r2SCAN meta-GGA run on GaAl3N4 in R-3m finished: cell volume (hexagonal axes) = 204.3 Å³, number of formula units Z = 3
r2SCAN meta-GGA run on Ba6NiAu3 in P21/c finished: cell volume = 795.4 Å³, number of formula units Z = 2
r²SCAN+rVV10 run on TlAg2I3 in P-4m2 finished: conventional cell volume = 210.7 Å³, number of atoms in the cell = 6
r²SCAN+rVV10 run on RuAs2P2 in P21/c finished: cell volume (Z = 2) = 169.7 Å³
PET-OMAD-S (machine-learned potential) run on RbLaSe2 in R-3m finished: volume of the unit cell (hexagonal axes, Z = 3) = 398.1 Å³
PET-OMAD-S (machine-learned potential) run on zirconium(III) nitride in P63/mmc finished: unit-cell volume = 46.93 Å³, number of atoms in the cell = 4, volume per atom = 11.73 Å³
PET-OMAD-S (machine-learned potential) run on Al2GaSb3 in R3 finished: cell volume (hexagonal axes) = 1041 Å³, number of formula units Z = 6, volume per atom = 28.92 Å³
r2SCAN meta-GGA run on Hf11Ga10 in I4/mmm finished: cell volume V (Z = 4) = 1555 Å³
DFT-LDA run on LiYNiSi in F-43m finished: unit cell volume (16 atoms) = 227.2 Å³, volume per atom = 14.20 Å³
r2SCAN meta-GGA run on TbTiSi in P4/nmm finished: unit-cell volume = 124.6 Å³, number of atoms in the cell = 6
r²SCAN+rVV10 run on zirconium tritelluride in P21/m finished: conventional cell volume (8 atoms) = 236.2 Å³
DFT (PBEsol) run on Fe7CoMnNi5 in P4mm (remark: doubtful) finished: unit cell volume (14 atoms) = 149.1 Å³, volume per atom = 10.65 Å³
DFT (PBEsol) run on MgScZn4 in Pmmm finished: unit cell volume (6 atoms) = 98.76 Å³
r2SCAN meta-GGA run on K2NaMoO3F3 in P42nm finished: unit cell volume (Z = 2) = 294.8 Å³, volume per atom = 14.74 Å³
SevenNet-0 (machine-learned potential) run on RuAu7 in I4/mmm (remark: doubtful) finished: unit cell volume = 284.4 Å³, number of atoms in the cell = 16
PET-MAD-S 1.6 (machine-learned potential) run on Sn2CGe in P3m1 finished: conventional cell volume (12 atoms) = 261.9 Å³
DFT (PBEsol) run on MnMoRh2 in P4/mmm (remark: not the ground state) finished: unit cell volume = 163.9 Å³, number of atoms in the cell = 12, volume per atom = 13.66 Å³
r2SCAN meta-GGA run on Nb2SiC in P4/mmm finished: unit-cell volume (4 atoms) = 56.46 Å³, volume per atom = 14.11 Å³
SevenNet-0 (machine-learned potential) run on TaTiPN in I-4m2 finished: cell volume (16 atoms) = 208.0 Å³, volume per atom = 13.00 Å³
PET-MAD-S 1.6 (machine-learned potential) run on Lu6AuHg in Pm-3 finished: conventional cell volume = 196.0 Å³, number of atoms in the cell = 8
MACE-MPA-0 (machine-learned potential) run on YAlSi2O7 in C2 finished: unit cell volume (Z = 2) = 248.3 Å³
r2SCAN meta-GGA run on K2TaNb3O11 in P1 finished: conventional cell volume = 214.2 Å³, number of atoms in the cell = 17
DFT (PBEsol) run on TaNi4H4 in I4/m finished: volume of the unit cell = 134.6 Å³, number of atoms in the cell = 18
PET-OMat-S (machine-learned potential) run on wurtzite cadmium(II) telluride finished: conventional cell volume = 145.5 Å³, number of formula units Z = 2, volume per atom = 36.37 Å³
HISS run on CrCoPt2 in P4/mmm (remark: doubtful) finished: cell volume = 58.11 Å³, number of atoms in the cell = 4
r2SCAN meta-GGA run on Sr2RhH5 in I4mm finished: volume of the unit cell (Z = 2) = 220.5 Å³
r2SCAN meta-GGA run on rubidium dititanate in Pbam finished: unit cell volume (18 atoms) = 266.2 Å³, volume per atom = 14.79 Å³
r2SCAN meta-GGA run on TiMnIr2 in Fm-3m finished: cell volume V = 231.7 Å³, number of atoms in the cell = 16
DFT (PBEsol) run on CaNi2Ge2 in I4/mmm finished: conventional cell volume (10 atoms) = 160.8 Å³
PET-OMat-S (machine-learned potential) run on Hf3Ru4Al in R-3m finished: volume of the conventional unit cell (hexagonal axes) = 388.6 Å³, number of formula units Z = 3, volume per atom = 16.19 Å³
r2SCAN meta-GGA run on YSn3As4 in Pm-3m finished: unit cell volume = 194.6 Å³, number of atoms in the cell = 8
r²SCAN+rVV10 run on Y6SnSb2 in P-62m finished: volume of the conventional unit cell = 256.1 Å³, number of formula units Z = 1